Simulation summary

When La₄IrTeSe₂ (No. 10) is calculated with r2SCAN+rVV10 (remark: metallic, and in good metals electrons carry most of the heat), the Pugh's ratio B/G is 2.01, the compressional wave velocity is 3.88 km/s, the transverse acoustic velocity is 2.12 km/s, the vm is 2.37 km/s, the Debye temperature (ΘD) is 228 K and the minimum lattice thermal conductivity is 0.47 W/m-K. When BiSbTeO₆ (No. 163) is calculated with DFT (r2SCAN), the Pugh's ratio B/G is 3.49, the compressional wave velocity is 5.03 km/s, the transverse acoustic velocity is 2.29 km/s, the vm is 2.58 km/s, the Debye temperature (ΘD) is 316 K and the minimum lattice thermal conductivity is 0.90 W/m-K.